PBE+D3(BJ) predicts that 1T-TaSe2 has a volume of the unit cell of 63.01 Å³ and a number of atoms in the cell of 3.
PET-MAD-S 1.6 (machine-learned potential) gives SnGe3Si8 in P3m1 a volume of the conventional unit cell (12 atoms) of 262.6 Å³ and a volume per atom of 21.88 Å³.
Stillinger-Weber (force field) gives Hg2SSe in P-4m2 a unit cell volume of 106.3 Å³ and a number of formula units Z of 1.
r2SCAN gives ordered LiGa0.4Al0.6O2 in R3m a unit cell volume (hexagonal axes) of 501.6 Å³ and a number of atoms in the cell of 60.
SevenNet-l3i5 (machine-learned potential) predicts that NbWTi2O8 in Immm has a unit cell volume (Z = 2) of 278.5 Å³ and a volume per atom of 11.60 Å³.
mBEEF predicts that PbO in I4/m has a cell volume V of 400.7 Å³ and a number of formula units Z of 8.
r2SCAN gives SrTh(PO4)2 in C2 a conventional cell volume (Z = 2) of 330.5 Å³.
r²SCAN+rVV10 predicts that Ag2PdCl6 in P-31m has a cell volume of 193.9 Å³ and a number of atoms in the cell of 9.
PBEsol predicts that Ba5Rh2Pd2Ge4H5F in I-4m2 has a cell volume V of 764.2 Å³ and a number of formula units Z of 2.
LDA predicts that Sn2CGe in R3m has a volume of the conventional unit cell (hexagonal axes) of 261.6 Å³ and a number of atoms in the cell of 12.
SevenNet-l3i5 (machine-learned potential) predicts that Rb5NaSOTe in P4mm has a cell volume V (9 atoms) of 391.4 Å³.
r2SCAN predicts that V6ReFe3 in R-3m has a unit cell volume (hexagonal axes) of 383.7 Å³ and a number of formula units Z of 3.
SOGGA11 predicts that Ti4AuC2As in P-6m2 has a volume of the unit cell of 111.8 Å³ and a number of formula units Z of 1.
PET-OMat-S (machine-learned potential) predicts that Mo4GaC2P in P-6m2 has a cell volume V of 104.8 Å³, a number of atoms in the cell of 8 and a volume per atom of 13.10 Å³.
PET-OMAD-S (machine-learned potential) predicts that Mo3NbC3Si in Immm has a unit cell volume (16 atoms) of 188.2 Å³.
r2SCAN gives Heusler Co2VSn a unit cell volume of 213.3 Å³, a number of atoms in the cell of 16 and a volume per atom of 13.33 Å³.
r²SCAN+rVV10 predicts that Rb2VSeS2 in C2/m has a conventional cell volume of 731.5 Å³, a number of atoms in the cell of 24 and a volume per atom of 30.48 Å³.
r²SCAN+rVV10 predicts that RbAu(IO3)4 in C2 has a volume of the conventional unit cell of 569.9 Å³ and a number of atoms in the cell of 36.
PET-OMAD-S (machine-learned potential) gives ordered Mg0.25Zn0.75S0.75Se0.25 in Cm a unit cell volume (16 atoms) of 332.6 Å³ and a volume per atom of 20.79 Å³.
CHGNet 0.3.0 (machine-learned potential) gives Cs2RbInF6 in Fm-3m a unit-cell volume of 896.0 Å³, a number of atoms in the cell of 40 and a volume per atom of 22.40 Å³.
rVV10 gives 2H-TaS2 in P6_3/mmc a unit cell volume of 118.9 Å³, a number of atoms in the cell of 6 and a volume per atom of 19.82 Å³.
r2SCAN predicts that LaNb3O8 in Pmma has a unit cell volume of 634.1 Å³ and a number of atoms in the cell of 48.
MACE-MPA-0 (machine-learned potential) gives Ru2Ni in P-3m1 a volume of the unit cell of 39.46 Å³ and a number of atoms in the cell of 3.
r2SCAN predicts that SrAuAl6 in P4/mmm has a cell volume V of 163.3 Å³ and a number of formula units Z of 1.
PBEsol predicts that PbS2 in P4_2/mnm has a unit-cell volume (6 atoms) of 156.4 Å³ and a volume per atom of 26.06 Å³.
SCAN+rVV10 predicts that CoCl2 in P-3m1 has a conventional cell volume (3 atoms) of 61.33 Å³.
MACE-MPA-0 (machine-learned potential) gives YHf2Al6 in P6/mmm a unit-cell volume of 164.3 Å³ and a number of formula units Z of 1.
MACE-MPA-0 (machine-learned potential) gives PbCd2HgSe4 in I-42m a unit cell volume (16 atoms) of 530.8 Å³.
PET-MAD-S 1.6 (machine-learned potential) predicts that NbTi5C3N3 in P4mm has a unit cell volume of 121.1 Å³ and a number of formula units Z of 1.
PBEsol gives Ni3GeSi in Cmcm a volume of the unit cell (Z = 4) of 243.3 Å³ and a volume per atom of 12.17 Å³.
PET-OMat-S (machine-learned potential) gives YInSc2B2N6 in Cm a unit-cell volume (Z = 2) of 276.3 Å³.
r2SCAN predicts that Ca2Ga(CN2)2N in Pmn2_1 has a unit cell volume (20 atoms) of 263.2 Å³ and a volume per atom of 13.16 Å³.